crystal & symmetry & theory & atomic volume [Å^3/atom] \\
\hline
trigonal Cu$_2$GaO$_4$Sc & P$\bar{3}$m1 & SevenNet-l3i5 (machine-learned potential) & 12.2 \\
ZnN2O6 & Pa-3 & PBEsol & 11.7 \\
BaIn2Te2S2 & Cccm & r2SCAN+rVV10 & 33.3 \\
Sr2YFeO6 & Fm-3m & MACE-MPA-0+D3(BJ) (machine-learned potential) & 13.3 \\
orthorhombic Ba$_2$BiKO$_5$ & Immm & MACE-MPA-0 (machine-learned potential) & 19.9 \\
tetragonal BiCa$_2$Ge$_3$Pd$_4$ & P$\bar{4}$m2 & r²SCAN & 20.2 \\
RbAg2AuSe2 & Pnnm & r2SCAN+rVV10 & 26.7 \\
tetragonal InRu$_3$V$_2$ & P4/mmm & r2SCAN+rVV10 & 14.4 \\